DFT results

At the r²SCAN with the gap of HSE06, with independent particles level, La2NiOsO6 (space group R-3) shows a film extinction coefficient at 193 nm of 0.77, a film RI at 193 nm of 2.52 and a thickness for OD 3 at 193 nm of 134 nm.
According to r²SCAN+rVV10 with the gap of HSE06, with independent particles, AgTaO3 (space group R-3c) has a film extinction coefficient at 193 nm of 1.19 and a film RI at 193 nm of 2.41.
According to r²SCAN+U with the gap of HSE06, with independent particles, BaV4O9 (space group P4/n) has a film extinction coefficient at 193 nm of 0.14 and a film RI at 193 nm of 2.56.
At the r²SCAN, with independent particles level, ScAlSi (space group P-62m) shows a film extinction coefficient at 193 nm of 2.46, a film RI at 193 nm of 1.23 and a thickness for OD 3 at 193 nm of 45 nm.
According to r²SCAN, with independent particles, ReOsB4 (space group Pmm2) has a film extinction coefficient at 193 nm of 2.29, a film RI at 193 nm of 2.29 and a thickness for OD 3 at 193 nm of 45 nm.